Computed values

formula & space group & method & result \\
\hline
RuPt$_2$ & Immm, No. 71 & PET-OMat-S (machine-learned potential) & conventional cell volume (6 atoms) 89.65 Å³ \\
titanium nitride & - & revTPSS & conventional cell volume (8 atoms) 76.32 Å³ \\
AgAu$_3$C$_4$N$_4$S$_4$ & Pm, No. 6 & GGA-PBEsol & conventional cell volume 304.1 Å³; number of formula units Z 1 \\
Ba$_2$PtP$_2$ & Cmc2$_1$, No. 36 & GGA-PBE & conventional cell volume (20 atoms) 537.0 Å³; volume per atom 26.85 Å³ \\
TlLaSe3 & Pmmn & r2SCAN+rVV10 & conventional cell volume 298.9 Å³; number of formula units Z 2; volume per atom 29.89 Å³ \\
bcc sodium & - & LDA & conventional cell volume (2 atoms) 66.70 Å³ \\
KLiTlAs & R3m, No. 160 & MACE-MPA-0 (machine-learned potential) & conventional cell volume (hexagonal axes, Z = 3) 350.5 Å³ \\
CsSnBiBr$_6$ & P$\bar{3}$1c, No. 163 & HSE & conventional cell volume 812.0 Å³; number of atoms in the cell 18 \\
GaAlSb$_2$ & Pmn2$_1$, No. 31 & GGA-PBE & conventional cell volume (8 atoms) 240.5 Å³ \\
Zn$_4$HfGeO$_8$ & C2/m, No. 12 & GGA-PBEsol & conventional cell volume 310.0 Å³; number of atoms in the cell 28 \\
CuSi2P3 & Imm2 & r2SCAN+rVV10 & conventional cell volume (Z = 2) 212.8 Å³ \\
Ca$_3$MgO$_4$ & Cmmm, No. 65 & BEEF-vdW & conventional cell volume (Z = 2) 211.5 Å³ \\